Simulation summary

## amorphous Y0.4O0.6, ytterbium incorporated on the yttrium site (Yb_Y), mean over sites
r2SCAN meta-GGA results
remark: the same calculation in HSE06 failed its lab check; a learned potential made the glass
E(+1/0) - E_VBM: 0.12 eV
acceptor ionization energy (0/−1): 3.13 eV

## Al1 Ga3 O6 [R-3], magnesium incorporated on the aluminum sublattice (Mg_Al)
DD-RSH-CAM results
E(+1/0) - E_VBM: 1.69 eV
donor ionization energy (+1/0): 5.07 eV
acceptor ionization energy (0/−1): 1.88 eV
E_CBM - E(0/−1): 4.88 eV

## MgPt3O6 [Cmmm], Cl on O's site, site 4j at 0 0.15 0.5
r2SCAN with HSE06 band edges results
remark: further charges may be stable
E(+1/0) - E_VBM: 1.20 eV
donor ionization energy (+1/0): 0.13 eV

## diamond cubic Si [Fd-3m], Al on Si's site next to a vacancy of Si
HSE06 hybrid DFT results
E(+1/0) - E_VBM: 0.22 eV
donor ionization energy (+1/0): 0.92 eV
acceptor ionization energy (0/−1): 0.41 eV
E_CBM - E(0/−1): 0.74 eV
E(−1/−2) - E_VBM: 0.87 eV
E_CBM - E(−1/−2): 0.27 eV

## As1 In3 Se6 [P-1], germanium incorporated on the arsenic sublattice (Ge_As)
r2SCAN+rVV10 with HSE06 band edges results
remark: further charges may be stable
E(+1/−1) - E_VBM: 0.63 eV
E_CBM - E(+1/−1): 0.78 eV

## 2H-tungsten(IV) sulfide, tungsten self-interstitial (W_i)
HSE06 hybrid DFT results
remark: further charges may be stable
E(+2/+1) - E_VBM: 1.00 eV
E_CBM - E(+2/+1): 0.66 eV
E(+1/0) - E_VBM: 1.26 eV
donor ionization energy (+1/0): 0.40 eV

## rocksaline MgMoN2, aluminum incorporated on the magnesium sublattice (Al_Mg)
r2SCAN with HSE06 band edges results
remark: further charges may be stable
E(+1/0) - E_VBM: 1.20 eV
donor ionization energy (+1/0): 0.04 eV

## Ag2 B1 In1 S4 [I-4], silicon incorporated on the boron sublattice (Si_B)
HSE06 hybrid DFT results
E(+1/0) - E_VBM: 2.12 eV
donor ionization energy (+1/0): 0.03 eV

## periclase (magnesium monoxide), vacant oxygen site (Va_O)
r2SCAN meta-GGA results
E(+2/+1) - E_VBM: 1.76 eV
E(+1/0) - E_VBM: 3.08 eV

## As2 Li1 Nb1 O7 [P1], interstitial hydrogen (H_i)
r2SCAN with HSE06 band edges results
E(+1/−1) - E_VBM: 2.81 eV
E_CBM - E(+1/−1): 1.48 eV

## Cu2 Mg1 S4 Ti1 [I-42m], aluminum incorporated on the magnesium sublattice (Al_Mg)
r2SCAN with HSE06 band edges results
remark: further charges may be stable
E(+1/0) - E_VBM: 1.61 eV
donor ionization energy (+1/0): 0.34 eV

## alpha-quartz silicon(IV) oxide [P3221], defect pair of phosphorus incorporated on the silicon sublattice and a vacant oxygen site (P_Si–Va_O)
PBE0 results
E(+1/0) - E_VBM: 5.91 eV